Computed values

We ran revPBE on orthoferrite SmFeO3 (Pnma) and found that its cell volume is 242.4 Å³ and its number of formula units Z is 4.

We ran r2SCAN+D4 on I6BrCl (P1) and found that its unit cell volume is 328.8 Å³, its number of atoms in the cell is 8 and its volume per atom is 41.10 Å³.

We ran r²SCAN on Ba₃AsI₃ (No. 47) and found that its unit cell volume is 327.7 Å³ and its number of atoms in the cell is 7.

We ran r2SCAN+rVV10 on In₄S₃ (No. 58) and found that its cell volume (Z = 4) is 709.2 Å³ and its volume per atom is 25.33 Å³.